CeIr3Si2 (Imma, No. 74) by r2SCAN → total spin moment 0.82 μB per formula unit
Ga6Ge2SiS3 (P3m1, No. 156) by r2SCAN → M_tot 0.00 μB per formula unit
Pb2FeNbO6 (P4/mmm, No. 123) by SCAN (remark: another spin order may be lower) → net magnetic moment 4.83 μB per formula unit
Li2Zr2NbN4 (R-3m, No. 166) by PBEsol → total spin moment 0.00 μB/formula unit
HgSn8 (Pmm2, No. 25) by r2SCAN+rVV10 → net magnetic moment 0.00 μB per formula unit
Fe3CoB2 (Fmm2, No. 42) by r2SCAN → net magnetic moment 8.26 μB per formula unit
Ni2AlSi (P21, No. 4) by r2SCAN → net moment 0.00 μB/formula unit
ZrNSe (P-3m1, No. 164) by r2SCAN → total magnetic moment 0.00 μB per formula unit